First-principles data

Task: estimate the r2SCAN result for the (110) face of LaZrSbO<sub>6</sub> in No. 33.
Answer: γ<sub>surf</sub> 1.34 J/m²

Task: estimate the r2SCAN+rVV10 result for the (110) surface of La3RuN5 in I4/mcm.
Answer: γ<sub>surf</sub> 1.31 J/m²

Q: What does mTASK give for MgTiRhAl in No. 216?
A: The effective mass of electrons is 1.49 m_e.

Task: estimate the r2SCAN result for Mn2FeGe5 in P-4n2 (at 600 K).
Answer: size of cubic forces relative to harmonic forces in per cent for classical thermal motion 25, four-phonon scattering as a percentage of all scattering of heat-carrying phonons 12 and percentage contribution of tunneling to thermal conductivity 48

Task: estimate the r2SCAN result for Pd2RuTe2 in Ibam.
Answer: N(E<sub>F</sub>) with SOC 0.46 per eV per atom

Q: What does rev-vdW-DF2 give for HgGaCl in No. 156?
A: The second-order elastic constant C<sub>13</sub> is 12.99 GPa, the second-order elastic constant C<sub>33</sub> is 14.19 GPa, the second-order elastic constant C<sub>44</sub> is 9.16 GPa, the Poisson's ratio from the Hill-averaged bulk and shear moduli is 0.371, the polycrystalline longitudinal elastic wave velocity v<sub>l</sub> is 1.847 km/s and the polycrystalline shear wave velocity is 0.835 km/s.

Q: What does HSE06 give for BiCd<sub>2</sub>SbO<sub>6</sub> in No. 146?
A: The computed electronic band gap is 3.23 eV.

Task: estimate the PBEsol result for chalcopyrite AgAlSe2 in I-42d.
Answer: highest Γ-point phonon frequency of the simulation cell 352.4 cm-1

Q: What does MACE-MPA-0 (machine-learned potential) give for Pd<sub>2</sub>Cu<sub>2</sub>InSn in No. 107?
A: The lowest q = 0 optical phonon frequency ν<sub>opt</sub> (minus sign if imaginary) is 66.53 cm-1.

Q: What does r2SCAN give for Ba<sub>4</sub>AlSi<sub>3</sub> in No. 25?
A: The heat of formation is -0.46 eV atom⁻¹.

Task: estimate the r2SCAN+rVV10 result for CsRbNa<sub>2</sub>I<sub>4</sub> in No. 10.
Answer: heat of formation -1.57 eV atom⁻¹

Q: What does r2SCAN with HSE06 band edges give for the point defect V<sub>H</sub> in LiCa<sub>2</sub>C<sub>3</sub>H in No. 127 (growth conditions giving the lowest defect formation energy)?
A: The E<sub>form</sub> (E<sub>F</sub> at midgap) is 0.20 eV.

Task: estimate the MACE-MPA-0 (machine-learned potential) result for Cu<sub>2</sub>ZnPbSe<sub>4</sub> in No. 121 (remark: without LO-TO splitting).
Answer: highest-frequency Γ mode without LO–TO splitting 196 cm-1

Task: estimate the TPSS result for CsRbLi<sub>4</sub>Br<sub>6</sub> in No. 12 (in the unit cell of CsRbLi<sub>4</sub>Cl<sub>6</sub>).
Answer: computed electronic band gap 4.95 eV

Task: estimate the HSE12s+SOC result for LiAg<sub>2</sub>Si in No. 225 (in the unit cell of LiCu<sub>2</sub>Si).
Answer: lowest q = 0 optical phonon frequency ν<sub>opt</sub> (minus sign if imaginary) 172.4 cm-1

Q: What does r2SCAN and HSE06 give for Ag(AsF<sub>6</sub>)F in No. 62?
A: The frequency of the strongest IR mode is 525 cm-1, the integrated IR intensity (strongest peak) is 627 km/mol, the summed IR intensity ΣI_IR is 2342 km/mol and the frequency of the highest polar LO mode is 755 cm-1.

Q: What does r2SCAN give for copper(II) selenate (CuSeO<sub>4</sub>) in No. 11?
A: The single-crystal elastic constant C44 is 27.3 GPa, the single-crystal elastic constant C55 is 36.0 GPa, the single-crystal elastic constant C66 is 44.7 GPa, the single-crystal elastic constant C15 is 5.3 GPa, the single-crystal elastic constant C25 is 8.2 GPa and the single-crystal elastic constant C35 is 24.8 GPa.

Q: What does PBEsol+DMFT at 600 K with no U on the anions, paramagnetic, at long wavelengths give for iron(II) pyrophosphate (Fe<sub>2</sub>P<sub>2</sub>O<sub>7</sub>) in No. 2?
A: The zero-frequency electronic refractive index n(0) within DMFT is 1.746.

Q: What does r2SCAN give for YAgO in Cmce?
A: The absorption cross section per unit volume of a small sphere in water from 400 to 700 nm is 42 μm²/μm³ and the absorption cross section per unit volume of a small sphere in water from 700 to 1350 nm is 7.6 μm²/μm³.

Task: estimate the r2SCAN result for PtSi on SiGe(110).
Answer: interface energy 0.86 J/m²

Q: What does r2SCAN give for HoRuGe in Pnma?
A: The nearest-neighbour Ru–Ge distance is 2.51 angstrom and the nearest-neighbour Ho–Ru distance is 2.91 angstrom.

Task: estimate the r2SCAN+rVV10 result for Pb<sub>4</sub>La<sub>2</sub>O<sub>7</sub> in No. 2.
Answer: single-crystal elastic constant C24 1.1 GPa, single-crystal elastic constant C25 -1.6 GPa, single-crystal elastic constant C26 -2.2 GPa, single-crystal elastic constant C34 -0.4 GPa, single-crystal elastic constant C35 -0.8 GPa and single-crystal elastic constant C36 -3.7 GPa

Q: What does r2SCAN+rVV10 give for SnBi in No. 44?
A: The product of resistivity and electron mean free path along the least favourable axis is 9.35 ×10⁻¹⁶ Ω m².

Q: What does r2SCAN give for Cu2HgSiTe2S2 in C2?
A: The effective mass of electrons is 0.13 m_e.

Task: estimate the r2SCAN result for Pd<sub>4</sub>Cu<sub>2</sub>B in No. 12.
Answer: occupation n_4d per Pd atom 9.3, palladium 4d band centre (filled states only, Fermi level at zero) -3.22 eV, occupation n_3d per Cu atom 9.8, copper 3d band centre (filled states only, Fermi level at zero) -2.26 eV, occupation n_2p per B atom 2.2 and boron 2p band centre (filled states only, Fermi level at zero) -5.28 eV

Task: estimate the r2SCAN+rVV10 result for TlBaSBr in No. 160.
Answer: ab-plane effective electron mass 0.70 m_e and electron effective mass along the c axis 0.84 m_e

Task: estimate the r2SCAN+U result for Zn<sub>3</sub>CoAl<sub>8</sub>O<sub>16</sub> in No. 115.
Answer: single-crystal elastic constant C11 381 GPa, single-crystal elastic constant C12 88.2 GPa, single-crystal elastic constant C13 167 GPa, single-crystal elastic constant C33 303 GPa, single-crystal elastic constant C44 147 GPa and single-crystal elastic constant C66 67.6 GPa

Task: estimate the r2SCAN result for In<sub>5</sub>GaAs<sub>3</sub>PSb<sub>2</sub> in No. 1 (remark: doubtful: the gap is so narrow that the bands may be crossed or inverted).
Answer: computed electronic band gap 0.05 eV

Q: What does r2SCAN+U give for Lu<sub>4</sub>Cu<sub>4</sub>Mn<sub>3</sub>FeSc<sub>4</sub>O<sub>20</sub> in No. 6?
A: The incompressibility is 159 GPa.

Task: estimate the r2SCAN+rVV10 result for amorphous Si<sub>0.7</sub>N<sub>0.13</sub>O<sub>0.09</sub>H<sub>0.08</sub> (density 2.172 g/cm³) (remark: a learned potential made the glass).
Answer: c<sub>v</sub> (harmonic, 500 K) 0.920 J/(g K) and c<sub>v</sub> (harmonic, 600 K) 0.959 J/(g K)

Q: What does r2SCAN give for monoclinic digallium triselenide (remark: signs depend on the cell's orientation)?
A: The piezoelectric modulus e<sub>31</sub> is 0.03 C/m², the piezoelectric modulus e<sub>32</sub> is 0.07 C/m², the piezoelectric modulus e<sub>33</sub> is -0.11 C/m² and the piezoelectric modulus e<sub>35</sub> is 0.00 C/m².

Task: estimate the r2SCAN result for the (110) tetragonal Hg₂SnSiP₄ surface in I4̄, tetragonal (outermost layer HgSiP₂, subsurface P and, on the other side, outermost layer P, subsurface HgSn).
Answer: mean E<sub>surf</sub> 0.65 J/m² and tensile surface stress averaged over both faces and all in-plane directions 0.7 N/m